Calculated properties

compound  space group  functional  states at the Fermi level [per eV per atom]
Sr₃Sn₄ intermetallic  Immm  r2SCAN  0.42
Ti₃Ni₄Si₄ (titanium nickel silicide)  Immm  r2SCAN  0.17
Yb2FeS4  Fd-3m  r2SCAN  1.01
In₅I₅Br  C2/m  r2SCAN+rVV10  0.26
Sc5Zr2  C2/c  r2SCAN  0.95
Ba2PdSb2  C2/m  r2SCAN+rVV10  0.49
Mo₂Fe₃Co intermetallic  P6₃/mmc  r2SCAN  0.91
TaAgAl  P21/m  r2SCAN  0.46
V₆Rh₅Pt intermetallic  Immm  r2SCAN  0.77
Co₂As (cobalt arsenide)  P6̄2m  r2SCAN  0.28
Cr₂FeC (chromium iron carbide)  Pnma  r2SCAN  0.57
ScPtP (scandium platinum phosphide)  P6̄m2  r2SCAN  0.37
VFe₃Al₂ intermetallic  Cmmm  r2SCAN  0.62
Co₂Sr₂Si₂C  C2/m  r2SCAN  0.46
Ca₂GaGe (calcium gallium germanide)  Amm2  r2SCAN  0.26
CaMg₂Sn₂ intermetallic  P4/nmm  r2SCAN  0.13
PaZrBr₅ (protactinium zirconium bromide)  P2₁/m  r2SCAN+rVV10  0.084
Sr₈Ru₃N₈ (strontium ruthenium nitride)  C2/m  r2SCAN  0.50
Ca₂InAl intermetallic  Fm3̄m  r2SCAN  0.44
WCoP  P-62m  r2SCAN  0.64
Sc₆AsN₂S₃  C2/m  r2SCAN  0.27
LaNi₅Ge₃ (lanthanum nickel germanide)  Cmcm  r2SCAN  0.54
Sr3In2Si4  C2/m  r2SCAN  0.14
Fe3Nb(PO4)6  R3  r2SCAN+U  0.26